Computed values

Ca<sub>3</sub>SrGe<sub>2</sub> in Pmc2<sub>1</sub>, No. 26 | r²SCAN + spin-orbit coupling (remark: The undoped crystal's own electrons and holes change the coefficient by 10 μV/K or more up to 10¹⁸ per cm³ at 600 K and up to 10¹⁹ at 900 K, and the second set's often at heavier doping and lower temperature too. Those values, of which some even have their sign reversed, hang on the gap, and on giving electrons and holes the same relaxation time. r2SCAN usually makes a gap too narrow. HSE06 gives these bands a gap of 0.81 eV) | undoped conductivity over relaxation time (600 K) 0.0071 ×10¹⁸ per Ω m s | undoped conductivity over relaxation time (900 K) 0.12 ×10¹⁸ per Ω m s